DFT results

Within r²SCAN+rVV10, KNbPdTe3 in P21/m is found to have an E_above_hull of 0.0 meV per atom, an atomization energy per atom of 4.00 eV atom⁻¹, a total DOS at the Fermi energy of 0.10 per eV per atom, an unenhanced Sommerfeld coefficient γ of 1.38 mJ/(mol K²), a ρ of 6.20 g/cc and a formation energy with SOC of -0.718 eV atom⁻¹.
Within PET-OMAD-S (machine-learned potential), Pd2Au in Immm, no. 71 is found to have a lowest ω_opt(Γ) (< 0 if imaginary) of 108.3 cm⁻¹, a directionally averaged linear coefficient of thermal expansion (CTE) at 300 K of 10.71 ppm/°C, a heat-capacity-weighted average of the mode Grüneisen parameters at 300 K of 2.202, an isobaric heat capacity C_p at T = 300 K of 73.65 J/(mol K) and an entropy S at T = 298.15 K of 114.66 J/(mol K).
Within PET-MAD, harmonic, at constant volume, on a structure that the potential relaxed and DFT didn't, Cu2AuGe in Pmma is found to have a lattice specific heat C_v at 298 K (harmonic phonons, ML potential) of 95.2 J/(mol K).
Within DFT (r2SCAN), CaPt2Si2 in I4/mmm is found to have an E_above_hull of 82 meV per atom, an atomization energy per atom of 5.49 eV atom⁻¹, a total DOS at the Fermi energy of 0.38 per eV per atom, an unenhanced Sommerfeld coefficient γ of 4.45 mJ/(mol K²), a ρ of 8.99 g/cc and a formation energy with SOC of -0.921 eV atom⁻¹.
YWN3 in Ama2 was studied in DFT (r2SCAN), where its isochoric heat capacity C_V at T = 50 K equals 17.5 J/(mol K), its isochoric heat capacity C_V at T = 100 K equals 42.0 J/(mol K), its isochoric heat capacity C_V at T = 200 K equals 73.5 J/(mol K), its isochoric heat capacity C_V at T = 298 K equals 91.5 J/(mol K), its isochoric heat capacity C_V at T = 600 K equals 113.5 J/(mol K) and its isochoric heat capacity C_V at T = 1000 K equals 120.0 J/(mol K).
YbSmSe3 in Cmcm, no. 63 was studied in r²SCAN+rVV10 (remark: 4f levels left out), where its total DOS at the Fermi energy equals 0.33 per eV per atom, its unenhanced Sommerfeld coefficient γ equals 3.90 mJ/(mol K²), its ρ equals 7.25 g/cc, its net magnetisation (Sm-4f moments not included) equals 0.00 μB per formula unit and its formation energy with SOC equals -2.059 eV atom⁻¹.
AlGaP2 in R3m, no. 160 was studied in DFT-PBEsol, where its lowest ω_opt(Γ) (< 0 if imaginary) equals 78.02 cm⁻¹, its directionally averaged linear coefficient of thermal expansion (CTE) at 300 K equals 4.681 ppm/°C, its CTE perpendicular to c at 300 K equals 4.856 ppm/°C, its c-axis coefficient of thermal expansion (CTE) at 300 K equals 4.332 ppm/°C, its heat-capacity-weighted average of the mode Grüneisen parameters at 300 K equals 0.635 and its isobaric heat capacity C_p at T = 300 K equals 85.52 J/(mol K).
Al3Co4Ta in P4/mmm, no. 123 was studied in PBEsol+DMFT, where its Sommerfeld constant equals 8.968 mJ/(mol K²).
Zn2CuTi5 in I4/mmm, no. 139 was studied in DFT (r2SCAN), where its E_above_hull equals 72 meV per atom, its atomization energy per atom equals 3.89 eV atom⁻¹, its total DOS at the Fermi energy equals 0.62 per eV per atom, its unenhanced Sommerfeld coefficient γ equals 11.68 mJ/(mol K²) and its ρ equals 5.77 g/cc.
Within PET-OMAD-S (machine-learned potential), CuCdLaCa in F-43m, no. 216 is found to have a lowest ω_opt(Γ) (< 0 if imaginary) of 66.94 cm⁻¹, a directionally averaged linear coefficient of thermal expansion (CTE) at 300 K of 15.23 ppm/°C, a heat-capacity-weighted average of the mode Grüneisen parameters at 300 K of 1.392, an isobaric heat capacity C_p at T = 300 K of 99.44 J/(mol K) and an entropy S at T = 298.15 K of 183.80 J/(mol K).
Al3MoZr4 in I4/mmm, no. 139 was studied in PBEsol+DMFT, where its Sommerfeld constant equals 11.536 mJ/(mol K²).
Within r²SCAN+rVV10, Si28.2Y8.3Al5O23.4N35.2 glass (remark: a learned potential made the glass) is found to have a vibrational contribution to the entropy at 300 K of 1.60 k_B per atom and an energy of zero-point motion of 98.6 meV per atom.